RhNiCu₃Al₅ (space group P4mm, No. 99) by TM -> computed band gap 0.00 eV
CsNaFe₂Br₈ (space group P-1, No. 2) by r2SCAN+U+rVV10 -> computed band gap 2.20 eV
Ce₃AgS₆ (space group Cmc2₁, No. 36) by HSE06 hybrid DFT -> computed band gap 0.22 eV
LiHg₂I (space group Cmcm, No. 63) by r2SCAN+rVV10 -> computed band gap 0.00 eV
Mn2NiGe (space group P4/mmm) by HSE06 hybrid DFT -> computed band gap 0.00 eV
MoFe₂Pt (space group I-4m2, No. 119) by r2SCAN meta-GGA (remark: doubtful) -> computed band gap 0.00 eV
GaAlS₃ (space group R3c, No. 161) by r2SCAN meta-GGA -> computed band gap 2.06 eV
1T-TaSe2 (space group P-3m1) by DFT-LDA -> computed band gap 0.00 eV [experimental value: TaSe2 (phase not stated): band gap = 0 eV (a metal, no gap)]
LaPdCuZn (space group R3m, No. 160), under biaxial strain of -0.5% in the (0001) plane by WC -> computed band gap 0.00 eV
silver oxide (space group R-3m, No. 166), under biaxial strain of +1.2% in the (0001) plane by vdW-DF2 -> computed band gap 0.00 eV [experimental value: unstrained Ag2O (Pn-3m): band gap = 1.4 eV (direct, approximate)]
In₃GaP₂As₂ (space group Amm2, No. 38) by evGW@r2SCAN -> computed band gap 0.87 eV
ScGaAl₂O₆ (space group P-3m1, No. 164) by GW (G0W0@PBE) -> computed band gap 5.47 eV
C8H11FeO5 (space group P21/m) by HSE06 hybrid DFT -> computed band gap 3.64 eV
Rb2Cd2AsBi (space group P4mm) by TPSSh -> computed band gap 0.37 eV
K₂NaHTe (space group P4/mmm, No. 123) by r2SCAN+rVV10 -> computed band gap 2.10 eV
Sr₂Cu₂O₅ (space group Ima2, No. 46) by HSE06 hybrid DFT -> computed band gap 0.00 eV